First-principles data

[r2SCAN+rVV10] Sr2SnSbP (space group P21/m): slope of Eg versus pressure = 71.3 meV/GPa, calculated dE_g/d ln V = -2.54 eV, calculated derivative of the smallest direct gap with respect to ln V = -2.41 eV, bulk modulus of elasticity = 35.7 GPa
[r2SCAN meta-GGA] thorium(IV) nitride (space group R-3m): slope of Eg versus pressure = -18.5 meV/GPa, calculated dE_g/d ln V = 2.70 eV, calculated derivative of the smallest direct gap with respect to ln V = 0.97 eV, bulk modulus of elasticity = 146 GPa
[r2SCAN+rVV10] CuPSe3 (space group C2/m): slope of Eg versus pressure = -85.9 meV/GPa, calculated dE_g/d ln V = 1.88 eV, calculated derivative of the smallest direct gap with respect to ln V = 1.79 eV, logarithmic derivative of the magnetic moment with respect to volume = 0.77, bulk modulus of elasticity = 21.8 GPa
[r2SCAN meta-GGA] yttrium molybdate (space group P-421m): slope of Eg versus pressure = 9.5 meV/GPa, calculated dE_g/d ln V = -0.63 eV, calculated derivative of the smallest direct gap with respect to ln V = -0.65 eV, bulk modulus of elasticity = 65.9 GPa
[r2SCAN meta-GGA] LaMo2SbO9 (space group C2/c): slope of Eg versus pressure = -35.0 meV/GPa, calculated dE_g/d ln V = 1.45 eV, calculated derivative of the smallest direct gap with respect to ln V = 1.37 eV, bulk modulus of elasticity = 41.4 GPa
[r2SCAN meta-GGA] kyawthuite (BiSbO4) (space group C2/c): slope of Eg versus pressure = 89.6 meV/GPa, calculated dE_g/d ln V = -7.56 eV, calculated derivative of the smallest direct gap with respect to ln V = -8.32 eV, bulk modulus of elasticity = 84.3 GPa
[r2SCAN+rVV10] Sr3Al2Bi4 (space group C2/c): slope of Eg versus pressure = -26.0 meV/GPa, calculated dE_g/d ln V = 0.90 eV, bulk modulus of elasticity = 34.5 GPa
[r2SCAN+rVV10] vacancy-ordered double perovskite rubidium hexabromopalladate (space group Fm-3m): slope of Eg versus pressure = -119 meV/GPa, calculated dE_g/d ln V = 2.25 eV, calculated derivative of the smallest direct gap with respect to ln V = 2.17 eV, bulk modulus of elasticity = 18.8 GPa
[r2SCAN+rVV10] CsAuPSe2S (space group C2/m): slope of Eg versus pressure = -79.5 meV/GPa, calculated dE_g/d ln V = 1.33 eV, calculated derivative of the smallest direct gap with respect to ln V = 0.76 eV, bulk modulus of elasticity = 16.8 GPa
[r2SCAN meta-GGA] BaSrF4 (space group R-3m): slope of Eg versus pressure = 73.3 meV/GPa, calculated dE_g/d ln V = -4.90 eV, calculated derivative of the smallest direct gap with respect to ln V = -4.86 eV, bulk modulus of elasticity = 66.9 GPa
[r2SCAN+rVV10] CoVS3 (space group P21/m): slope of Eg versus pressure = -12.9 meV/GPa, calculated dE_g/d ln V = 1.00 eV, calculated derivative of the smallest direct gap with respect to ln V = 1.15 eV, logarithmic derivative of the magnetic moment with respect to volume = 1.72, bulk modulus of elasticity = 77.4 GPa
[r2SCAN+rVV10] C8H20N14Ni (space group P-1): slope of Eg versus pressure = -89.4 meV/GPa, calculated dE_g/d ln V = 1.63 eV, calculated derivative of the smallest direct gap with respect to ln V = 1.38 eV, logarithmic derivative of the magnetic moment with respect to volume = 0.00, bulk modulus of elasticity = 18.2 GPa
[r2SCAN+U] PrFeGe2O7 (space group P21/c) (remark: 4f levels left out; 4f moments left out): slope of Eg versus pressure = 3.6 meV/GPa, calculated dE_g/d ln V = -0.50 eV, calculated derivative of the smallest direct gap with respect to ln V = -0.49 eV, logarithmic derivative of the magnetic moment with respect to volume = 0.02, bulk modulus of elasticity = 138 GPa
[r2SCAN meta-GGA] CoPTe (space group Pca21): slope of Eg versus pressure = -1.3 meV/GPa, calculated dE_g/d ln V = 0.16 eV, calculated derivative of the smallest direct gap with respect to ln V = 0.71 eV, bulk modulus of elasticity = 123 GPa
[r2SCAN meta-GGA] BaPd(SeO3)2 (space group C2/c): slope of Eg versus pressure = -5.3 meV/GPa, calculated dE_g/d ln V = 0.19 eV, calculated derivative of the smallest direct gap with respect to ln V = 0.09 eV, bulk modulus of elasticity = 35.4 GPa
[r2SCAN meta-GGA] BaSrMgTeO6 (space group F-43m): slope of Eg versus pressure = 60.5 meV/GPa, calculated dE_g/d ln V = -7.90 eV, calculated derivative of the smallest direct gap with respect to ln V = -7.90 eV, bulk modulus of elasticity = 131 GPa
[r2SCAN+U] beta-cobalt oxyhydroxide: slope of Eg versus pressure = 7.3 meV/GPa, calculated dE_g/d ln V = -1.69 eV, calculated derivative of the smallest direct gap with respect to ln V = -1.23 eV, bulk modulus of elasticity = 231 GPa
[r2SCAN+rVV10] C28H8F10S4 (space group P-1): slope of Eg versus pressure = -73.9 meV/GPa, calculated dE_g/d ln V = 1.09 eV, calculated derivative of the smallest direct gap with respect to ln V = 0.72 eV, bulk modulus of elasticity = 14.7 GPa
[r2SCAN meta-GGA] Mg2GeSe4 (space group Pnma): slope of Eg versus pressure = -15.4 meV/GPa, calculated dE_g/d ln V = 0.73 eV, calculated derivative of the smallest direct gap with respect to ln V = 0.99 eV, bulk modulus of elasticity = 47.3 GPa
[r2SCAN+U] thallium cobaltinitrite (space group Fm-3): slope of Eg versus pressure = -207 meV/GPa, calculated dE_g/d ln V = 5.69 eV, calculated derivative of the smallest direct gap with respect to ln V = 5.29 eV, bulk modulus of elasticity = 27.5 GPa
[r2SCAN meta-GGA] Cs3CdH5 (space group I4/mcm): slope of Eg versus pressure = -134 meV/GPa, calculated dE_g/d ln V = 1.71 eV, calculated derivative of the smallest direct gap with respect to ln V = 1.71 eV, bulk modulus of elasticity = 12.8 GPa
[r2SCAN meta-GGA] AgScF5 (space group Immm): slope of Eg versus pressure = -3.7 meV/GPa, calculated dE_g/d ln V = 0.29 eV, calculated derivative of the smallest direct gap with respect to ln V = 0.31 eV, logarithmic derivative of the magnetic moment with respect to volume = 0.05, bulk modulus of elasticity = 78.1 GPa
[r2SCAN+U] CaCoTeO6 (space group Cc): slope of Eg versus pressure = -12.8 meV/GPa, calculated dE_g/d ln V = 1.38 eV, calculated derivative of the smallest direct gap with respect to ln V = 1.15 eV, logarithmic derivative of the magnetic moment with respect to volume = 0.63, bulk modulus of elasticity = 108 GPa
[r2SCAN meta-GGA] GdScS3 (space group Pnma): slope of Eg versus pressure = -8.8 meV/GPa, calculated dE_g/d ln V = 0.69 eV, calculated derivative of the smallest direct gap with respect to ln V = 0.69 eV, logarithmic derivative of the magnetic moment with respect to volume = 0.01, bulk modulus of elasticity = 78.3 GPa
[r2SCAN+rVV10] BaGa2Te4 (space group I422): slope of Eg versus pressure = -121 meV/GPa, calculated dE_g/d ln V = 3.19 eV, calculated derivative of the smallest direct gap with respect to ln V = 1.11 eV, bulk modulus of elasticity = 26.4 GPa
[r2SCAN+rVV10] CdZnTeSe (space group P3m1): slope of Eg versus pressure = 10.6 meV/GPa, calculated dE_g/d ln V = -0.53 eV, calculated derivative of the smallest direct gap with respect to ln V = -0.53 eV, bulk modulus of elasticity = 49.5 GPa
[r2SCAN meta-GGA] Ca3NbN3 (space group Cmcm): slope of Eg versus pressure = -17.9 meV/GPa, calculated dE_g/d ln V = 1.52 eV, calculated derivative of the smallest direct gap with respect to ln V = -0.05 eV, bulk modulus of elasticity = 84.7 GPa
[r2SCAN+rVV10] C18H28MnN6O2S2 (space group P-1): slope of Eg versus pressure = -104 meV/GPa, calculated dE_g/d ln V = 1.14 eV, calculated derivative of the smallest direct gap with respect to ln V = 1.72 eV, logarithmic derivative of the magnetic moment with respect to volume = 0.00, bulk modulus of elasticity = 10.9 GPa
[r2SCAN meta-GGA] Al4As2O9 (space group Pbam): slope of Eg versus pressure = 1.8 meV/GPa, calculated dE_g/d ln V = -0.22 eV, calculated derivative of the smallest direct gap with respect to ln V = -1.13 eV, bulk modulus of elasticity = 121 GPa
[r2SCAN+rVV10] Ca3As2 (space group R-3c): slope of Eg versus pressure = 75.6 meV/GPa, calculated dE_g/d ln V = -3.03 eV, calculated derivative of the smallest direct gap with respect to ln V = -3.03 eV, bulk modulus of elasticity = 40.1 GPa
[r2SCAN meta-GGA] LaB2O4Cl (space group P-1): slope of Eg versus pressure = 88.9 meV/GPa, calculated dE_g/d ln V = -6.43 eV, calculated derivative of the smallest direct gap with respect to ln V = -6.32 eV, bulk modulus of elasticity = 72.4 GPa
[r2SCAN meta-GGA] Cu2Ga2TeSe3 (space group C2): slope of Eg versus pressure = 64.7 meV/GPa, calculated dE_g/d ln V = -4.21 eV, calculated derivative of the smallest direct gap with respect to ln V = -4.21 eV, bulk modulus of elasticity = 65.1 GPa